Within DFT-r2SCAN, ZrAl3-type Pd3In is found to have a conventional cell volume of 256.0 Å³ and a number of atoms in the cell of 16.
dhcp FeH was studied in DFT-r2SCAN, where its conventional cell volume equals 54.60 Å³ and its number of atoms in the cell equals 8.
Within DFT-PBE, Sr3As2S (P-62m) is found to have a conventional cell volume (Z = 2) of 367.8 Å³.
Within MACE-MPA-0 (machine-learned potential), pyrite-type PbO2 (Pa-3) is found to have a conventional cell volume (Z = 4) of 163.0 Å³ and a volume per atom of 13.58 Å³.